Calculated properties

crystal, space group, system, method, remark, result
ErGa, Cmcm, -, DFT-r2SCAN, -, volume 22.9 Å³ per atom
CdSnPAs, I2_12_12_1, +1% biaxial strain in the (100) plane, DFT-PBEsol, -, "energy relative to the unstrained cell 1.168 meV/atom; mean in-plane stress, positive in tension 0.696 GPa"
Ni3S2(10-11) (R32)/SrN2O6(100) (Pa-3) stack, -, -, r2SCAN+rVV10 with HSE06 band edges, this method failed a lab check: a barrier's change between two metals on one substrate, electron barrier 0.798 eV; hole barrier 4.98 eV
Yb2CoH5, I4mm, -, DFT-r2SCAN, -, magnetic moment 0.00 μB per atom
VS, Cmcm, "neutral S vacancy (Vac(S)), S-rich", DFT-r2SCAN, -, formation energy 4.43 eV
rhombohedral BiAlO3, R3c, Bi on Al's site, r2SCAN with HSE06 band edges, further charges may be stable, emission width at 300 K (hole capture at charge 0) 0.56 eV
AlNpO3, R-3c, -, DFT-r2SCAN, -, "sizes of spin moments (with spin-orbit coupling, Np) 3.42 μB"
LaPd5Al2 (100), I4/mmm, 4.2 Å film, DFT-HSE06, -, work function 3.80 eV